Calculated properties

Crystal & Symmetry & Theory & Result \\
\hline
Ba$_{3}$SeS$_{2}$ & C2/c & r2SCAN+rVV10 & unit cell volume (24 atoms) 810.5 Å³ \\
CdLu$_{3}$N & Pm-3m & HSE06 & unit cell volume 103.9 Å³; number of atoms in the cell 5; volume per atom 20.79 Å³ \\
Sc2TiN3 & P-3m1 & rMS-RPBEl & unit cell volume 65.25 Å³; number of atoms in the cell 6 \\
Bi2Sc2AlN5 & R3m & r2SCAN & unit cell volume (hexagonal axes) 383.7 Å³; number of atoms in the cell 30 \\
Sr3Cu2Zn2As4 & P-3m1 & r2SCAN & unit cell volume (11 atoms) 246.5 Å³ \\
Ra$_{2}$EuTeO$_{6}$ & Fm-3m & r2SCAN & unit cell volume 656.4 Å³; number of atoms in the cell 40 \\
CdSnCl$_{6}$ & P312 & r2SCAN+rVV10 & unit cell volume (8 atoms) 193.5 Å³; volume per atom 24.19 Å³ \\
Ca$_{2}$MgS$_{3}$ & P-3m1 & PET-MAD-S 1.6 (machine-learned potential) & unit cell volume 127.4 Å³; number of atoms in the cell 6; volume per atom 21.23 Å³ \\
KIOF$_{4}$ & Pm & r2SCAN & unit cell volume 136.0 Å³; number of formula units Z 1; volume per atom 19.43 Å³ \\
LaSbTe & I4/mmm & r2SCAN+rVV10 & unit cell volume 373.0 Å³; number of formula units Z 4 \\
CuIn$_{2}$Bi & R3m & MACE-MPA-0 (machine-learned potential) & unit cell volume (hexagonal axes, Z = 3) 304.2 Å³ \\
La$_{3}$Mg$_{2}$N$_{4}$ & R-3m & r2SCAN & unit cell volume (hexagonal axes) 437.7 Å³; number of formula units Z 3 \\
Cd4SSeTe2 & P3m1 & PBE & unit cell volume 255.7 Å³; number of atoms in the cell 8; volume per atom 31.97 Å³ \\
Cd$_{3}$Cu$_{5}$ & Pmm2 & PBEsol & unit cell volume (Z = 1) 117.1 Å³; volume per atom 14.64 Å³ \\
VSn$_{3}$ & I4/mmm & HSE06 & unit cell volume (8 atoms) 187.9 Å³ \\
AlGa$_{3}$As$_{4}$ & Pm-3m & PBEsol & unit cell volume 148.0 Å³; number of formula units Z 1 \\